I2Sb [No. 139] was studied in PBE+D3(BJ), where its volume of the conventional unit cell (Z = 2) equals 193.5 Å³ and its volume per atom equals 32.24 Å³.
AsAuSr [No. 109] was studied in PBEsol, where its unit-cell volume (12 atoms) equals 293.0 Å³.
Within r²SCAN, AsGe2PtSr [No. 107] is found to have a cell volume V (Z = 2) of 208.6 Å³.
BaBiPt [No. 194] was studied in r2SCAN+rVV10, where its volume of the unit cell (Z = 2) equals 185.2 Å³ and its volume per atom equals 30.86 Å³.
Within PBEsol, Ba2BrCuO2 [No. 166] is found to have a cell volume (hexagonal axes, Z = 3) of 464.3 Å³.
HoRhZn [Pnma] was studied in r²SCAN, where its unit cell volume (12 atoms) equals 219.2 Å³.
Within GAM, CoMn3 [No. 221] (remark: doubtful: a missing or small moment may come from starting with too little spin, or none) is found to have a unit cell volume (4 atoms) of 41.79 Å³.
Within PBE+U, O12TbV7 [No. 12] is found to have a unit cell volume (40 atoms) of 436.8 Å³ and a volume per atom of 10.92 Å³.
NiO6PuZn [No. 15] was studied in r2SCAN+U, where its unit cell volume equals 403.9 Å³, its number of atoms in the cell equals 36 and its volume per atom equals 11.22 Å³.
Within r2SCAN+rVV10, BaMgSb2 [No. 11] is found to have a cell volume (8 atoms) of 259.2 Å³.
CdPb2SnTe4 [No. 66] was studied in PET-OMat-S (machine-learned potential), where its unit cell volume equals 1060 Å³, its number of formula units Z equals 4 and its volume per atom equals 33.11 Å³.
Within r2SCAN+rVV10, AgRbSe3U [No. 63] is found to have a cell volume V of 682.3 Å³ and a number of formula units Z of 4.